{"formula": "trirutile magnesium antimonate", "case": "hole transport", "xc": "HSE06+SOC", "Seebeck coefficient (1e+18 cm⁻³ doping, 900 K) [uV/K]": 697, "Seebeck coefficient (1e+19 cm⁻³ doping, 900 K) [uV/K]": 499, "Seebeck coefficient (1e+20 cm⁻³ doping, 900 K) [uV/K]": 304, "Seebeck coefficient (1e+21 cm⁻³ doping, 900 K) [uV/K]": 133}
{"formula": "BaSb2", "sg": "P2_1/m, #11", "case": "CB electrons", "xc": "r2SCAN+SOC", "remark": "The undoped crystal's own electrons and holes change the coefficient by 10 μV/K or more up to 10²⁰ per cm³ at 300 K, up to 10²⁰ at 600 K and up to 10²¹ at 900 K, and the second set's often at heavier doping and lower temperature too. Those values hang on the overlap, and on giving electrons and holes the same relaxation time. r2SCAN can close a real gap. HSE06 gives these bands no gap", "Seebeck coefficient (1e+18 cm⁻³ doping, 900 K) [uV/K]": -30, "Seebeck coefficient (1e+19 cm⁻³ doping, 900 K) [uV/K]": -33, "Seebeck coefficient (1e+20 cm⁻³ doping, 900 K) [uV/K]": -60, "Seebeck coefficient (1e+21 cm⁻³ doping, 900 K) [uV/K]": -101}